First-principles data

| Compound | Symmetry | System | Functional | E$_{vac}$ − E$_{VBM}$ [eV] |
|---|---|---|---|---|
| In2TeSe4 | I4/m | (110) surface, ending in half a plane of Te over Se, from the bulk band edges | HSE06 | 6.0 |
| Nb$_{2}$RuPdSn$_{2}$ | I$\bar{4}$2d | (1 0 1) face, terminated by half a plane of NbSn over Pd, from the bulk band edges | r2SCAN | 4.8 |
| YCuOSe | P4/nmm | (101) surface, ending in Se over CuO, from the bulk band edges | HSE06 | 5.5 |
| Cd$_{3}$Hg$_{2}$Te$_{5}$ | Imm2 | (1 0 0) face, 6.9 Å film | r2SCAN+D3(BJ) | 5.3 |
| In2TeS2 | I41md | (001) surface, ending in half a plane of In over 2 S, from the bulk band edges | HSE06 | 6.5 |
| CsAuSe$_{3}$ | C2/c | (1 1 0) face, 11.0 Å film | r2SCAN+rVV10 | 5.3 |
| BeB$_{2}$C$_{2}$ | Pmmn | (0 1 0) face, terminated by Be over B$_{4}$C$_{4}$, from the bulk band edges | r2SCAN | 3.7 |
| BaP$_{2}$ | P2$_{1}$/c | (0 0 1) face, terminated by P over Ba and P, from the bulk band edges | r2SCAN+rVV10 | 3.7 |
| triclinic CoSeO4·5H2O | P-1 | (011) surface plane, terminated by O (out of OH2) over 2 H (out of OH2) and H, from the bulk band edges | r2SCAN+U+rVV10 | 6.7 |
| CrN (chromium nitride) | Cmcm | (1 1 1) face, terminated by half a plane of Cr over N, from the bulk band edges | r2SCAN | 4.7 |
| V$_{2}$WO$_{8}$ | Cm | (0 1 0) face | r2SCAN | 7.2 |
| SrIn$_{2}$Se$_{4}$ | Fddd | (0 1 1) face, terminated by 4 Se over In, In and 2 Sr, from the bulk band edges | HSE06 | 6.5 |
| Ag$_{2}$In$_{2}$Se$_{3}$S | C2 | (2 0 $\bar{1}$) face, terminated by Ag over S, from the bulk band edges | HSE06 | 6.1 |
| Al$_{5}$P$_{2}$Sb$_{3}$ | R3m | (11$\bar{2}$0) face, 6.2 Å film | rMS-RPBEl | 5.1 |
| baylissite (K$_{2}$Mg(CO$_{3}$)$_{2}$·4H$_{2}$O) | - | (1 0 $\bar{2}$) face, terminated by H over K, from the bulk band edges | r2SCAN+rVV10 | 5.3 |
| MgB$_{2}$O$_{4}$ (magnesium metaborate) | C2/c | (1 0 0) face | r2SCAN | 7.2 |